DFT results

crystal	symmetry	case	functional	result
aluminium phosphide	-	2D sheet	PBEsol	E_vac − E_VBM 5.4 eV
cesium calcium tin oxide (Cs2CaSnO4)	#11	-	r2SCAN	formation energy -2.1 eV per atom
uranium platinum arsenide (UPtAs)	#9	-	r2SCAN	maximum on-site magnetic moment 2.48 μB; saturation magnetisation μ_0M_s 0.51 T; modulus of the electron spin polarization P(E_F) 64 %; energy gain of the FM state over the most stable alternative spin configuration 4 meV per magnetic atom
NaMnO4H4	#2	-	r2SCAN+rVV10	formation energy -1.5 eV per atom
Cu2O	Pn-3m	-	PET-OMAD-S+D3(BJ) (machine-learned potential)	minimum optical phonon frequency ω_min at the Γ point (imaginary modes negative) 36.35 1/cm
lead tin telluride (PbSnTe2)	#166	-	GLLB-SC	calculated band-gap energy 0.6 eV
Zr-Ag-Zn compound ZrAg2Zn	#225	-	PBEsol	formation energy -0.1 eV per atom
bismuth uranate	#164	-	r2SCAN+rVV10	shear modulus μ 43 GPa; elastic modulus 119 GPa